First-principles data

compound; space group; case; method; remark; result
CrSnTe3; P21/m; -; HSE; -; theoretical band gap 0.00 eV
MoTa2Te6; Cm; -; r2SCAN+rVV10; -; "log moment slope with log volume 5.71; hydrostatic bulk modulus 27.8 GPa"
CaCu5-type Cu5Sr; P6/mmm; -; r²SCAN; -; "vibrational free energy (50 K) 26 meV/atom; vibrational free energy (100 K) 21 meV/atom; vibrational free energy (200 K) 0.0 meV/atom; vibrational free energy (298 K) -33 meV/atom; vibrational free energy (600 K) -177 meV/atom; vibrational free energy (1000 K) -428 meV/atom"
tetragonal KO2; I4/mmm; -; PBE0; -; theoretical least direct gap 3.42 eV
CaCu9In2; R-3m; -; r²SCAN; -; volume 14.6 Å³/atom
C9H16ClCuNO8; P-1; -; r2SCAN+rVV10; -; "mean Bader basin volume (N) 10.7 Å³; mean Bader basin volume (H) 3.8 Å³; mean Bader basin volume (Cu) 10.4 Å³; mean Bader basin volume (C) 9.2 Å³; mean Bader basin volume (O) 16.9 Å³; mean Bader basin volume (Cl) 36.8 Å³"
CsPPbS4; Pnma; -; BSE on r2SCAN; -; "linear dichroism of the P K edge 0.33 Mb; depth of the P K edge's first peak under the conduction band by the Bethe-Salpeter equation 0.8 eV"
LiCd3Ta2Pd18; I4mm; -; HSE; -; theoretical band gap 0.00 eV
chalcopyrite CaGeN2; -; -; r²SCAN; -; "density 4.43 g/cm³; energy above competing phases 6 meV/atom; cohesive energy 4.67 eV/atom"
double perovskite O6SbScSr2; P21/c; V(O) defect, site multiplicity 4, Wyckoff letter e, coordinates 0.31 0.23 0.03; r2SCAN with HSE06 band edges; further charges may be stable; "unpaired electrons (charge +2) 0.00; unpaired electrons (charge +1) 1; unpaired electrons (charge 0) 0.00"
trigonal barium disilicide; P-3m1; -2.4% [11-20] uniaxial strain; HSE; -; "density of states within about 0.2 eV of the Fermi level 0.224 states/eV per atom; mean Fermi velocity 6.211 10⁵ m/s"
CsNbB2O6; Pmn21; -; r²SCAN; -; "refractive indices for light polarised (along a) 1.803; refractive indices for light polarised (along b) 1.758; refractive indices for light polarised (along c) 1.833"